When Ta3Ga2C (P4132, No. 213) is calculated with r²SCAN (remark: metallic, and in good metals electrons carry most of the heat), the bulk over shear modulus is 1.85, the longitudinal sound speed is 5.34 km/s, the transverse sound speed is 2.99 km/s, the mean sound speed is 3.33 km/s, the Debye temperature is 407 K and the minimum lattice thermal conductivity is 1.1 W/(m K).
When Sr2Al2Ge2P (C2/m) is calculated with r²SCAN (remark: metallic, and in good metals electrons carry most of the heat), the bulk over shear modulus is 1.85, the longitudinal sound speed is 4.64 km/s, the transverse sound speed is 2.60 km/s, the mean sound speed is 2.90 km/s, the Debye temperature is 298 K and the minimum lattice thermal conductivity is 0.65 W/(m K).
We ran r²SCAN on Ca6As2ON (P4/mmm) (remark: metallic, and in good metals electrons carry most of the heat) and found that its bulk over shear modulus is 1.39, its longitudinal sound speed is 6.06 km/s, its transverse sound speed is 3.67 km/s, its mean sound speed is 4.06 km/s, its Debye temperature is 439 K and its minimum lattice thermal conductivity is 0.99 W/(m K).
We ran r²SCAN on CaAu2Al3 (C2/m) (remark: metallic, and in good metals electrons carry most of the heat) and found that its bulk over shear modulus is 2.34, its longitudinal sound speed is 4.45 km/s, its transverse sound speed is 2.32 km/s, its mean sound speed is 2.60 km/s, its Debye temperature is 288 K and its minimum lattice thermal conductivity is 0.70 W/(m K).
We ran r2SCAN+rVV10 on BaCu2SiSe3S (P1, No. 1) and found that its bulk over shear modulus is 2.29, its longitudinal sound speed is 3.58 km/s, its transverse sound speed is 1.88 km/s, its mean sound speed is 2.10 km/s, its Debye temperature is 217 K and its minimum lattice thermal conductivity is 0.49 W/(m K).
When K2PrCl5 (Pnma, No. 62) is calculated with r2SCAN+rVV10, the bulk over shear modulus is 1.75, the longitudinal sound speed is 3.72 km/s, the transverse sound speed is 2.12 km/s, the mean sound speed is 2.35 km/s, the Debye temperature is 233 K and the minimum lattice thermal conductivity is 0.49 W/(m K).
When Ba3In3Al (C2/m, No. 12) is calculated with r²SCAN (remark: metallic, and in good metals electrons carry most of the heat), the bulk over shear modulus is 1.86, the longitudinal sound speed is 3.02 km/s, the transverse sound speed is 1.69 km/s, the mean sound speed is 1.88 km/s, the Debye temperature is 169 K and the minimum lattice thermal conductivity is 0.32 W/(m K).
When C12H12CoS (C2, No. 5) is calculated with r2SCAN+rVV10, the bulk over shear modulus is 3.56, the longitudinal sound speed is 3.21 km/s, the transverse sound speed is 1.45 km/s, the mean sound speed is 1.63 km/s, the Debye temperature is 229 K and the minimum lattice thermal conductivity is 0.75 W/(m K).
When YSc3Al8 (R3m, No. 160) is calculated with r²SCAN (remark: metallic, and in good metals electrons carry most of the heat), the bulk over shear modulus is 1.23, the longitudinal sound speed is 7.66 km/s, the transverse sound speed is 4.78 km/s, the mean sound speed is 5.27 km/s, the Debye temperature is 593 K and the minimum lattice thermal conductivity is 1.4 W/(m K).
We ran r²SCAN on Sc3IrZn2 (Cmmm, No. 65) (remark: metallic, and in good metals electrons carry most of the heat) and found that its bulk over shear modulus is 2.06, its longitudinal sound speed is 4.91 km/s, its transverse sound speed is 2.67 km/s, its mean sound speed is 2.97 km/s, its Debye temperature is 340 K and its minimum lattice thermal conductivity is 0.84 W/(m K).
We ran r²SCAN on CrMn2GaN (P4/mmm, No. 123) (remark: metallic, and in good metals electrons carry most of the heat) and found that its bulk over shear modulus is 1.67, its longitudinal sound speed is 5.77 km/s, its transverse sound speed is 3.33 km/s, its mean sound speed is 3.70 km/s, its Debye temperature is 476 K and its minimum lattice thermal conductivity is 1.3 W/(m K).
When MgNbAu2 (P4/mmm, No. 123) is calculated with r²SCAN (remark: metallic, and in good metals electrons carry most of the heat), the bulk over shear modulus is 2.76, the longitudinal sound speed is 3.99 km/s, the transverse sound speed is 1.97 km/s, the mean sound speed is 2.21 km/s, the Debye temperature is 255 K and the minimum lattice thermal conductivity is 0.66 W/(m K).
We ran r²SCAN on Sr2Au4InGe3 (P-4m2, No. 115) (remark: metallic, and in good metals electrons carry most of the heat) and found that its bulk over shear modulus is 2.92, its longitudinal sound speed is 3.41 km/s, its transverse sound speed is 1.65 km/s, its mean sound speed is 1.86 km/s, its Debye temperature is 197 K and its minimum lattice thermal conductivity is 0.47 W/(m K).
When Y2Pd4GaSn3 (P-4m2, No. 115) is calculated with r²SCAN (remark: metallic, and in good metals electrons carry most of the heat), the bulk over shear modulus is 4.77, the longitudinal sound speed is 4.13 km/s, the transverse sound speed is 1.67 km/s, the mean sound speed is 1.89 km/s, the Debye temperature is 205 K and the minimum lattice thermal conductivity is 0.55 W/(m K).
When C7H15ClN2O4 (P1, No. 1) is calculated with r2SCAN+rVV10, the bulk over shear modulus is 2.61, the longitudinal sound speed is 4.05 km/s, the transverse sound speed is 2.04 km/s, the mean sound speed is 2.29 km/s, the Debye temperature is 339 K and the minimum lattice thermal conductivity is 1.1 W/(m K).
When Au2SnS3 (Cmc21) is calculated with r2SCAN+rVV10, the bulk over shear modulus is 2.42, the longitudinal sound speed is 2.31 km/s, the transverse sound speed is 1.19 km/s, the mean sound speed is 1.33 km/s, the Debye temperature is 136 K and the minimum lattice thermal conductivity is 0.31 W/(m K).
We ran r²SCAN on ScFe2P2 (I4/mmm) (remark: metallic, and in good metals electrons carry most of the heat) and found that its bulk over shear modulus is 1.51, its longitudinal sound speed is 7.92 km/s, its transverse sound speed is 4.69 km/s, its mean sound speed is 5.20 km/s, its Debye temperature is 665 K and its minimum lattice thermal conductivity is 1.8 W/(m K).
We ran r²SCAN on Sr3PdCu (P21/m, No. 11) (remark: metallic, and in good metals electrons carry most of the heat) and found that its bulk over shear modulus is 1.87, its longitudinal sound speed is 3.07 km/s, its transverse sound speed is 1.72 km/s, its mean sound speed is 1.91 km/s, its Debye temperature is 177 K and its minimum lattice thermal conductivity is 0.35 W/(m K).
We ran r2SCAN+U+rVV10 on vanadium(IV) fluoride (Cmmm, No. 65) and found that its bulk over shear modulus is 1.89, its longitudinal sound speed is 3.73 km/s, its transverse sound speed is 2.07 km/s, its mean sound speed is 2.31 km/s, its Debye temperature is 298 K and its minimum lattice thermal conductivity is 0.82 W/(m K).
When langasite-type strontium tantalum gallium silicate is calculated with r²SCAN, the bulk over shear modulus is 2.08, the longitudinal sound speed is 5.82 km/s, the transverse sound speed is 3.15 km/s, the mean sound speed is 3.52 km/s, the Debye temperature is 443 K and the minimum lattice thermal conductivity is 1.2 W/(m K).
When C15b CaMgNi4 is calculated with r²SCAN (remark: metallic, and in good metals electrons carry most of the heat), the bulk over shear modulus is 2.09, the longitudinal sound speed is 5.68 km/s, the transverse sound speed is 3.07 km/s, the mean sound speed is 3.43 km/s, the Debye temperature is 424 K and the minimum lattice thermal conductivity is 1.1 W/(m K).
When Co7Al3 (C2/m, No. 12) is calculated with r²SCAN (remark: metallic, and in good metals electrons carry most of the heat), the bulk over shear modulus is 1.64, the longitudinal sound speed is 6.70 km/s, the transverse sound speed is 3.89 km/s, the mean sound speed is 4.31 km/s, the Debye temperature is 570 K and the minimum lattice thermal conductivity is 1.6 W/(m K).
We ran r²SCAN on HfZr3N (Cm, No. 8) (remark: metallic, and in good metals electrons carry most of the heat) and found that its bulk over shear modulus is 2.11, its longitudinal sound speed is 5.09 km/s, its transverse sound speed is 2.74 km/s, its mean sound speed is 3.06 km/s, its Debye temperature is 340 K and its minimum lattice thermal conductivity is 0.82 W/(m K).
When Nd3MnGaS7 (P63, No. 173) is calculated with r²SCAN, the bulk over shear modulus is 1.92, the longitudinal sound speed is 4.62 km/s, the transverse sound speed is 2.56 km/s, the mean sound speed is 2.86 km/s, the Debye temperature is 302 K and the minimum lattice thermal conductivity is 0.69 W/(m K).
When SrCaIrZn (R3m, No. 160) is calculated with r2SCAN+rVV10 (remark: metallic, and in good metals electrons carry most of the heat), the bulk over shear modulus is 2.47, the longitudinal sound speed is 2.97 km/s, the transverse sound speed is 1.52 km/s, the mean sound speed is 1.71 km/s, the Debye temperature is 164 K and the minimum lattice thermal conductivity is 0.35 W/(m K).
When C7H8N2O2 (P-1, No. 2) is calculated with r2SCAN+rVV10, the bulk over shear modulus is 2.17, the longitudinal sound speed is 3.67 km/s, the transverse sound speed is 1.96 km/s, the mean sound speed is 2.19 km/s, the Debye temperature is 312 K and the minimum lattice thermal conductivity is 0.97 W/(m K).
We ran r²SCAN on GdPtGe2 (Immm, No. 71) (remark: metallic, and in good metals electrons carry most of the heat) and found that its bulk over shear modulus is 1.99, its longitudinal sound speed is 4.37 km/s, its transverse sound speed is 2.39 km/s, its mean sound speed is 2.67 km/s, its Debye temperature is 295 K and its minimum lattice thermal conductivity is 0.70 W/(m K).
When ZrWO4 (I41/amd, No. 141) is calculated with r2SCAN+U, the bulk over shear modulus is 1.95, the longitudinal sound speed is 7.28 km/s, the transverse sound speed is 4.02 km/s, the mean sound speed is 4.47 km/s, the Debye temperature is 607 K and the minimum lattice thermal conductivity is 1.8 W/(m K).
When La2WTe6O18 (P3c1) is calculated with r2SCAN+rVV10, the bulk over shear modulus is 1.81, the longitudinal sound speed is 4.06 km/s, the transverse sound speed is 2.29 km/s, the mean sound speed is 2.54 km/s, the Debye temperature is 308 K and the minimum lattice thermal conductivity is 0.79 W/(m K).
We ran r²SCAN on Cs2Rb3IO6 (C2/m, No. 12) and found that its bulk over shear modulus is 2.18, its longitudinal sound speed is 3.53 km/s, its transverse sound speed is 1.88 km/s, its mean sound speed is 2.10 km/s, its Debye temperature is 228 K and its minimum lattice thermal conductivity is 0.54 W/(m K).
We ran r²SCAN on Nb4FeBi2 (I4/mcm, No. 140) (remark: metallic, and in good metals electrons carry most of the heat) and found that its bulk over shear modulus is 1.86, its longitudinal sound speed is 4.36 km/s, its transverse sound speed is 2.44 km/s, its mean sound speed is 2.72 km/s, its Debye temperature is 297 K and its minimum lattice thermal conductivity is 0.69 W/(m K).
We ran r2SCAN+U on A-site-ordered perovskite SmCu3Fe4O12 and found that its bulk over shear modulus is 2.03, its longitudinal sound speed is 7.48 km/s, its transverse sound speed is 4.08 km/s, its mean sound speed is 4.55 km/s, its Debye temperature is 628 K and its minimum lattice thermal conductivity is 1.9 W/(m K).